compound  symmetry  theory  result
C12H12Cl2CuN8O8  C2/m  r²SCAN+rVV10  Bader partial charge averaged over Cu sites 1.16 e; Bader partial charge averaged over C sites 0.65 e; Bader partial charge averaged over O sites -1.05 e; Bader partial charge averaged over N sites -1.31 e; Bader partial charge averaged over H sites 0.28 e; Bader partial charge averaged over Cl sites 3.28 e
Na2AgAlAs2 (sodium silver aluminum arsenide)  Ibam, orthorhombic  DFT (r2SCAN)  Bader partial charge averaged over Na sites 0.83 e; Bader partial charge averaged over Ag sites -0.08 e; Bader partial charge averaged over Al sites 2.00 e; Bader partial charge averaged over As sites -1.79 e
Fe9Ti3O16  Pnnm  r²SCAN+U  Bader partial charge averaged over Fe sites 1.55 e; Bader partial charge averaged over Ti sites 2.36 e; Bader partial charge averaged over O sites -1.31 e
Ni-Rh-Au-Sn compound NiRhAuSn  F-43m, cubic  DFT (r2SCAN)  Bader partial charge averaged over Ni sites 0.08 e; Bader partial charge averaged over Rh sites -0.37 e; Bader partial charge averaged over Au sites -0.44 e; Bader partial charge averaged over Sn sites 0.72 e